First-principles data

Q: What does SevenNet-0 (machine-learned potential) give for LaAlO3 (P3m1)?
A: The volume of the conventional unit cell is 70.60 Å³ and the number of formula units Z is 1.

Q: What does DFT-PBE give for ZrSiC2 (P3m1)?
A: The volume of the conventional unit cell (12 atoms) is 161.3 Å³ and the volume per atom is 13.44 Å³.

Task: estimate the HSEsol result for alpha-CdSO4 (Pmn2_1).
Answer: volume of the conventional unit cell 144.7 Å³ and number of formula units Z 2

Q: What does DFT-r2SCAN give for CuBe4Al (F-43m)?
A: The volume of the conventional unit cell is 227.5 Å³ and the number of formula units Z is 4.